DFT results

Task: estimate the r2SCAN result for Sc2Y3BN6 [#156].
Answer: conventional cell volume (12 atoms) 144.5 Å³ and volume per atom 12.04 Å³